DFT results

- Cr3GeC [Cmcm], (010) surface, ending in Ge over 2 Cr: DFT-r2SCAN WF 4.70 eV